Computed values

Within DFT (r2SCAN), Fe2NiGa (No. 139) is found to have an interband part of Im ε(ω) at a photon energy of 0.5 eV of 44, an interband part of Im ε(ω) at a photon energy of 0.75 eV of 26, an interband part of Im ε(ω) at a photon energy of 1 eV of 32, an interband part of Im ε(ω) at a photon energy of 1.25 eV of 27, an interband part of Im ε(ω) at a photon energy of 1.5 eV of 21 and an interband part of Im ε(ω) at a photon energy of 2 eV of 17. Ti4WRu5 (No. 123) was studied in DFT (r2SCAN), where its interband part of Im ε(ω) at a photon energy of 3 eV equals 30 and its interband part of Im ε(ω) at a photon energy of 5 eV equals 15. Nb2Ga (No. 140) was studied in DFT (r2SCAN), where its interband part of Im ε(ω) at a photon energy of 0.5 eV equals 49, its interband part of Im ε(ω) at a photon energy of 0.75 eV equals 45, its interband part of Im ε(ω) at a photon energy of 1 eV equals 34, its interband part of Im ε(ω) at a photon energy of 1.25 eV equals 34, its interband part of Im ε(ω) at a photon energy of 1.5 eV equals 31 and its interband part of Im ε(ω) at a photon energy of 2 eV equals 24. Ca3Ni2Ga9 (No. 71) was studied in DFT (r2SCAN), where its interband part of Im ε(ω) at a photon energy of 0.5 eV equals 41, its interband part of Im ε(ω) at a photon energy of 0.75 eV equals 47, its interband part of Im ε(ω) at a photon energy of 1 eV equals 52, its interband part of Im ε(ω) at a photon energy of 1.25 eV equals 40, its interband part of Im ε(ω) at a photon energy of 1.5 eV equals 30 and its interband part of Im ε(ω) at a photon energy of 2 eV equals 21. Within DFT (r2SCAN), ScPt2In2 (No. 59) is found to have an interband part of Im ε(ω) at a photon energy of 0.5 eV of 75, an interband part of Im ε(ω) at a photon energy of 0.75 eV of 39, an interband part of Im ε(ω) at a photon energy of 1 eV of 21, an interband part of Im ε(ω) at a photon energy of 1.25 eV of 16, an interband part of Im ε(ω) at a photon energy of 1.5 eV of 17 and an interband part of Im ε(ω) at a photon energy of 2 eV of 18. Within DFT (r2SCAN), Co2RhIr2 (P-3m1) is found to have an interband part of Im ε(ω) at a photon energy of 0.5 eV of 138, an interband part of Im ε(ω) at a photon energy of 0.75 eV of 106, an interband part of Im ε(ω) at a photon energy of 1 eV of 71, an interband part of Im ε(ω) at a photon energy of 1.25 eV of 69, an interband part of Im ε(ω) at a photon energy of 1.5 eV of 57 and an interband part of Im ε(ω) at a photon energy of 2 eV of 31. Mg3Sn5 (No. 65) was studied in DFT (r2SCAN), where its interband part of Im ε(ω) at a photon energy of 3 eV equals 9.8 and its interband part of Im ε(ω) at a photon energy of 5 eV equals 2.5. Zr3RhAu2Zn3 (No. 189) was studied in DFT (r2SCAN), where its interband part of Im ε(ω) at a photon energy of 3 eV equals 16 and its interband part of Im ε(ω) at a photon energy of 5 eV equals 8.2. Ti2NbIr (No. 225) was studied in DFT (r2SCAN), where its interband part of Im ε(ω) at a photon energy of 3 eV equals 16 and its interband part of Im ε(ω) at a photon energy of 5 eV equals 15. ordered W0.5Mo0.5Si2 (No. 123) was studied in DFT (r2SCAN), where its interband part of Im ε(ω) at a photon energy of 3 eV equals 25 and its interband part of Im ε(ω) at a photon energy of 5 eV equals 24. Within DFT (r2SCAN), SmRhBi (Pnma) is found to have an interband part of Im ε(ω) at a photon energy of 3 eV of 14 and an interband part of Im ε(ω) at a photon energy of 5 eV of 8.7. Within DFT (r2SCAN), calcium monosilicide (No. 63) is found to have an interband part of Im ε(ω) at a photon energy of 3 eV of 14 and an interband part of Im ε(ω) at a photon energy of 5 eV of 7.9. Within DFT (r2SCAN), PdGeSb (No. 14) is found to have an interband part of Im ε(ω) at a photon energy of 0.5 eV of 35, an interband part of Im ε(ω) at a photon energy of 0.75 eV of 35, an interband part of Im ε(ω) at a photon energy of 1 eV of 35, an interband part of Im ε(ω) at a photon energy of 1.25 eV of 34, an interband part of Im ε(ω) at a photon energy of 1.5 eV of 32 and an interband part of Im ε(ω) at a photon energy of 2 eV of 36. Within DFT (r2SCAN), YSc2AlN (P4/mmm) is found to have an interband part of Im ε(ω) at a photon energy of 3 eV of 12 and an interband part of Im ε(ω) at a photon energy of 5 eV of 5.7. Within DFT (r2SCAN), Sc2HfNbN4 (No. 10) is found to have an interband part of Im ε(ω) at a photon energy of 3 eV of 2.7 and an interband part of Im ε(ω) at a photon energy of 5 eV of 4.8. Hf4AlP (I422) was studied in DFT (r2SCAN), where its interband part of Im ε(ω) at a photon energy of 0.5 eV equals 55, its interband part of Im ε(ω) at a photon energy of 0.75 eV equals 33, its interband part of Im ε(ω) at a photon energy of 1 eV equals 34, its interband part of Im ε(ω) at a photon energy of 1.25 eV equals 23, its interband part of Im ε(ω) at a photon energy of 1.5 eV equals 19 and its interband part of Im ε(ω) at a photon energy of 2 eV equals 18. NbInSb (No. 70) was studied in DFT (r2SCAN), where its interband part of Im ε(ω) at a photon energy of 3 eV equals 23 and its interband part of Im ε(ω) at a photon energy of 5 eV equals 13. Ti3TaRu2 (No. 123) was studied in DFT (r2SCAN), where its interband part of Im ε(ω) at a photon energy of 3 eV equals 25 and its interband part of Im ε(ω) at a photon energy of 5 eV equals 13. Sc4CuAuC2 (No. 187) was studied in DFT (r2SCAN), where its interband part of Im ε(ω) at a photon energy of 0.5 eV equals 51, its interband part of Im ε(ω) at a photon energy of 0.75 eV equals 28, its interband part of Im ε(ω) at a photon energy of 1 eV equals 8.2, its interband part of Im ε(ω) at a photon energy of 1.25 eV equals 8.4, its interband part of Im ε(ω) at a photon energy of 1.5 eV equals 6.8 and its interband part of Im ε(ω) at a photon energy of 2 eV equals 20. Within DFT (r2SCAN), Ti8CN2 (C2/m) is found to have an interband part of Im ε(ω) at a photon energy of 3 eV of 12 and an interband part of Im ε(ω) at a photon energy of 5 eV of 8.4. ZrNbNi2Ge4 (No. 99) was studied in DFT (r2SCAN), where its interband part of Im ε(ω) at a photon energy of 3 eV equals 17 and its interband part of Im ε(ω) at a photon energy of 5 eV equals 12. Within DFT (r2SCAN), B2 TiPt (Pm-3m) is found to have an interband part of Im ε(ω) at a photon energy of 3 eV of 8.4 and an interband part of Im ε(ω) at a photon energy of 5 eV of 12. Within DFT (r2SCAN), TaW2Mo (Imm2) is found to have an interband part of Im ε(ω) at a photon energy of 3 eV of 22 and an interband part of Im ε(ω) at a photon energy of 5 eV of 20. Within DFT (r2SCAN), Mg2AgN (No. 63) is found to have an interband part of Im ε(ω) at a photon energy of 3 eV of 5.1 and an interband part of Im ε(ω) at a photon energy of 5 eV of 3.8. Within DFT (r2SCAN), Y5PtAg2 (No. 55) is found to have an interband part of Im ε(ω) at a photon energy of 0.5 eV of 57, an interband part of Im ε(ω) at a photon energy of 0.75 eV of 50, an interband part of Im ε(ω) at a photon energy of 1 eV of 36, an interband part of Im ε(ω) at a photon energy of 1.25 eV of 27, an interband part of Im ε(ω) at a photon energy of 1.5 eV of 22 and an interband part of Im ε(ω) at a photon energy of 2 eV of 14. Within DFT (r2SCAN), LaZn11Ga (C2/m) is found to have an interband part of Im ε(ω) at a photon energy of 3 eV of 14 and an interband part of Im ε(ω) at a photon energy of 5 eV of 5.1. CaRh2GaGe (P4/nmm) was studied in DFT (r2SCAN), where its interband part of Im ε(ω) at a photon energy of 3 eV equals 9.7 and its interband part of Im ε(ω) at a photon energy of 5 eV equals 4.9. La2Cu3Ga5 (No. 115) was studied in DFT (r2SCAN), where its interband part of Im ε(ω) at a photon energy of 3 eV equals 12 and its interband part of Im ε(ω) at a photon energy of 5 eV equals 9.2. Mg4Pd2PtAg (No. 166) was studied in DFT (r2SCAN), where its interband part of Im ε(ω) at a photon energy of 0.5 eV equals 117, its interband part of Im ε(ω) at a photon energy of 0.75 eV equals 36, its interband part of Im ε(ω) at a photon energy of 1 eV equals 15, its interband part of Im ε(ω) at a photon energy of 1.25 eV equals 8.2, its interband part of Im ε(ω) at a photon energy of 1.5 eV equals 5.5 and its interband part of Im ε(ω) at a photon energy of 2 eV equals 6.1. TiNbAu4 (No. 123) was studied in DFT (r2SCAN), where its interband part of Im ε(ω) at a photon energy of 0.5 eV equals 62, its interband part of Im ε(ω) at a photon energy of 0.75 eV equals 42, its interband part of Im ε(ω) at a photon energy of 1 eV equals 25, its interband part of Im ε(ω) at a photon energy of 1.25 eV equals 20, its interband part of Im ε(ω) at a photon energy of 1.5 eV equals 15 and its interband part of Im ε(ω) at a photon energy of 2 eV equals 13. Within DFT (r2SCAN), VCr2Mn (No. 139) is found to have an interband part of Im ε(ω) at a photon energy of 3 eV of 21 and an interband part of Im ε(ω) at a photon energy of 5 eV of 11. SrGaBi2 (P4/nmm) was studied in r2SCAN+rVV10, where its interband part of Im ε(ω) at a photon energy of 3 eV equals 16 and its interband part of Im ε(ω) at a photon energy of 5 eV equals 7.5.